formula  space group  case  theory  electron work function [eV]
A15 Nb3Bi(211) surface  -  -  DFT (r2SCAN)  3.78
SrPtAuAl5(011) surface  Imm2, No. 44  outermost layer Sr, subsurface Al and Pt  DFT (r2SCAN)  2.35
Cu3FeS4(001) surface  I-42m, No. 121  outermost layer a half-occupied layer of Cu, subsurface 2 S  DFT (r2SCAN)  6.11
Ta7Fe6(10-11) surface  R-3m, No. 166  outermost layer Ta, subsurface 2 Fe  DFT (r2SCAN)  4.13
Rh2MoO6  P42/mnm  (001) surface, 18.0 Å film  DFT (r2SCAN)  4.23
LaTh2Si6(112) surface  I4_1/amd, No. 141  -  DFT (r2SCAN)  3.62
Ta5W  P4/mmm  (110) surface, 6.9 Å film  HISS  4.99
Sc4SiS2(023) surface  Cmcm, No. 63  -  DFT (r2SCAN)  3.14
Ti5Mn4Cu(110) surface  P4/mmm, No. 123  4.2-Å-thick slab  DFT (PBEsol)  4.25
ZrNb3C4(0001) surface  R-3m, No. 166  outermost layer a half-occupied layer of Nb, subsurface C, Nb, C and Zr  DFT (r2SCAN)  3.14
TaMoN  P4/nmm  (100) surface, ending in half a plane of TaMoN over TaMoN  DFT (r2SCAN)  3.60
Fe3Al2Ge  C2/m  (10-1) surface  r²SCAN+rVV10  4.70